| Crystal | Space group | Case | Method | Remark | Zero-phonon line energy E_ZPL for capture of an electron by the defect with charge 0 [eV] | Reorganisation energy λ for electron capture by a centre of charge 0 [eV] | avg. phonon energy (e⁻ capture at q = 0) [meV] | PL peak position for radiative electron capture by the 0 charge state [eV] | Free-to-bound emission linewidth at 300 K (electron capture in charge state 0) [eV] |
|---|---|---|---|---|---|---|---|---|---|
| K-phase YSiO2N | C2/c | N on O's site, site 8f at 0.16 0.48 0.7 | r²SCAN with HSE06 band edges | By its imaginary polar vibration the perfect crystal would distort at 0 K, and these numbers are for the undistorted form | 4.32 | 1.62 | 60 | 2.70 | 0.81 |